At the r2SCAN level, Sn2In3 (R-3m, no. 166) shows a hyperbolic spectral bandwidth Δ(ħω) of 0.00 eV and an average interband dielectric loss factor ε″ over the 800–2500 nm band of 64.
At the SCAN level, TiSiO4 (F-43m, no. 216) shows a calculated minimum direct energy gap of 4.931 eV.
At the PBEsol level, SrZnInGa2 (Imm2) shows a bulk modulus B of 54 GPa.
At the Boltzmann equation in r2SCAN level, AgBa6O2 (C2/c, no. 15) shows an off-diagonal fraction κOD/κL at 300 K (BTE, r2SCAN) of 22.18 % and a mean fractional phonon linewidth ⟨Γ/ω⟩ at T = 300 K from r²SCAN of 3.3 %.
According to r2SCAN, the (0001) surface plane of WCa3N3 (P63/m, no. 176) (12.5 Å thick layer) (remark: doubtful) has a DOS near EF (about ±0.2 eV) of 0.274 states/eV per atom.
At the HSE06 level, molybdenum on the tellurium site (MoTe) in TeO2 glass (mean across sites) (remark: this method failed its lab check; a learned potential made the glass) shows an effective correlation energy U for charge state +1 of 0.17 eV and an effective correlation energy U for charge state 0 of 0.56 eV.
At the r2SCAN level, Ru2La2Si2B (C2/m, no. 12) shows a Re(ε) at 633 nm of 9.5 and an imaginary part of the dielectric function at 633 nm of 14.
At the PBEsol level, NaInAsH (P63mc) shows a volume of 20.8 Å³ per atom.
At the HSE06 level, nitrogen on the oxygen site (NO) in CdK2O2 (Pbcn, no. 60) shows an E(+/0) - E_VBM of 0.76 eV, an E_CBM - E(+/0) of 1.97 eV, an E(0/-) - E_VBM of 2.37 eV and an E_CBM - E(0/-) of 0.35 eV.
According to HSE06, the (001) surface plane of ScAsO4 (Cmcm, no. 63) (top layer half a layer of Sc, then O, from the bulk band edges) has a CBM depth below vacuum of 1.88 eV.
At the r2SCAN level, Rh2SrO6 (P-31m, no. 162) shows a density of 5.187 g/cm³, a mean distance to the closest neighbouring atom of 2.014 Å and an average distance between Rh and its 6 nearest neighbours of 1.951 Å.
At the r2SCAN level, SnMgCa2N (P4/mmm, no. 123) shows a bulk modulus B of 63 GPa.
At the r2SCAN, from the Fermi surface level, Os4Mg2Si5 (Ibam, no. 72) shows an average plasma frequency ωp of 0.55 eV.
According to r2SCAN+rVV10, the (10-12) surface plane of Tm3N2 (P-3m1, no. 164) has a surface energy of 1.43 J m-2.
At the r2SCAN level, Pd2LaSi2 (C2/c, no. 15) shows an E_form of -0.90 eV atom⁻¹.
According to r2SCAN, Ni4CrZr (F-43m, no. 216) has an electric field gradient Vzz at Zr of -0.34 ×10²¹ V/m², an EFG asymmetry (Zr) of 0.00, a Zr quadrupolar coupling constant CQ (absolute value) of 1.45 MHz, a highest-frequency Zr NQR line of 0.434 MHz, an electric field gradient Vzz at Cr of -0.35 ×10²¹ V/m² and an EFG asymmetry (Cr) of 0.40.